* tetragonal Sr₂CaAu₄Sn₃ (No. 115): r2SCAN ⟨V_Bader⟩(Sr) 21.0 Å³, ⟨V_Bader⟩(Ca) 14.3 Å³, ⟨V_Bader⟩(Au) 30.9 Å³, ⟨V_Bader⟩(Sn) 26.7 Å³
* orthorhombic C₄H₆AgN₃O₅ (No. 62): r2SCAN+rVV10 ⟨V_Bader⟩(Ag) 19.1 Å³, ⟨V_Bader⟩(C) 6.6 Å³, ⟨V_Bader⟩(O) 14.6 Å³, ⟨V_Bader⟩(N) 11.1 Å³, ⟨V_Bader⟩(H) 4.6 Å³